According to DFT-r2SCAN, TaNiSi (Pnma) has a unit cell volume of 158.9 Å³ and a number of formula units Z of 4.
At the DFT-PBEsol level, Mg₆Rh₂Pt (P3̄m1) shows a conventional cell volume (Z = 1) of 148.8 Å³.
At the DFT-r2SCAN level, BaCaCdAg (Amm2) shows a unit cell volume (Z = 2) of 271.0 Å³.
At the BLYP level, vacancy-ordered double perovskite Rb2SnBr6 (Fm-3m) shows a volume of the unit cell (36 atoms) of 1462 Å³.